First-principles data

Zr₃Au₂Cd (space group #123) by DFT-LDA => cell volume V 113.7 Å³, number of formula units Z 1